First-principles data

When monoclinic Ge2H8NO2P (space group P21/c) is calculated with r2SCAN+D3(BJ)-ATM, the theoretical energy gap is 3.66 eV. When Ba3Eu2MoO9 (space group C2/m) is calculated with DFT-r2SCAN, the Mo 4d electron count per atom (filled states) is 3.3, the VBM-referenced center of mass of the occupied Mo 4d partial DOS is -5.44 eV, the O 2p electron count per atom (filled states) is 4.9 and the VBM-referenced center of mass of the occupied O 2p partial DOS is -2.90 eV. When trigonal BaIrGeO6 (space group P312) (ε_biax = -1% in the (0001) plane) is calculated with rSCAN, the density of states within about 0.2 eV of the Fermi energy is 0.889 states/eV per atom and the maximum site-projected spin moment is 0.001 μB. We ran r2SCAN+U on monoclinic LiFeW2O8 (space group C2/c) and found that its theoretical volume deformation potential of the minimum direct band gap is -0.77 eV, its relative change in magnetic moment per unit volumetric strain, (dM/M)/(dV/V) is 0.04 and its bulk modulus −V(∂P/∂V) is 118 GPa. We ran DFT-r2SCAN on LaScP (space group P4/nmm) and found that its Sc NQCC (absolute value) is 7.51 MHz, its highest NQR transition frequency for Sc is 1.61 MHz, its Vzz(P) is 1.42 ×10²¹ V/m² and its EFG asymmetry parameter η at the P site is 0.00. When monoclinic Ta2V4Co3C3 (space group C2/c) is calculated with DFT-r2SCAN, the shortest V–C distance is 1.97 angstrom, the shortest Ta–C distance is 2.21 angstrom and the shortest V–Co distance is 2.49 angstrom. When monoclinic LiMgNi2Ti8N12 (space group C2/m) is calculated with DFT-r2SCAN, the D_calc is 4.77 g/cm^3, the energy above the convex hull of competing phases is 70 meV/atom, the atomization energy per atom is 5.92 eV per atom and the total density of states (TDOS) at EF is 0.18 per eV per atom. We ran an optimally tuned hybrid with spin-orbit coupling on rhombohedral CdInSbTe (space group R3m) and found that its theoretical energy gap is 0.60 eV. We ran DFT-r2SCAN on Hf5MnSn2 (space group I4/mcm) and found that its unsigned on-site spin magnetic moment (Mn, w/ SOC) is 2.44 μB and its total spin moment M_spin with spin–orbit coupling (SOC) is 0.54 μB per formula unit. We ran phonons at Γ and the response to a field (r2SCAN+rVV10) on orthorhombic CdBeSe2 (space group Pna21) and found that its low-frequency dielectric constant used as input to AMSET is 9.2 and its effective polar optical phonon energy is 29 meV. When orthorhombic YTi2Sn (space group Cmcm) is calculated with DFT-r2SCAN, the enthalpy of formation is -0.48 eV per atom. When monoclinic K2Hg3IrO6 (space group C2/m) is calculated with DFT-r2SCAN, the g(EF) is 0.087 per eV per atom. We ran DFT-r2SCAN on N on O's site next to Zn on Ga's site in beta-Ga2O3 (space group C2/m) (remark: N_O–Zn_Ga(+1) is lower with its parts further apart; N_O–Zn_Ga(+1) has rearranged away from the named sites; the host may rearrange around N_O–Zn_Ga(+1)) and found that its binding energy (> 0 is attractive) for (N_O-Zn_Ga)[+1] formed from N_O[+2] + Zn_Ga[-1] is 0.86 eV. We ran DFT-r2SCAN on rhombohedral Sr2LaAl9 (space group R-3m) and found that its resistivity ρ at 300 K is 36.8 μΩ cm. We ran HISS on the (010) surface of TmSeO3Cl (space group Pnma) (6.9 Å film) and found that its net magnetization is 0.33 μB/atom. When Mg on Ga's site in GaAl3N4 (space group Pmn21) (in the growth that favours it most) is calculated with r2SCAN with HSE06 band edges (remark: further charges may be stable), the formation energy with the Fermi level at midgap is 0.47 eV.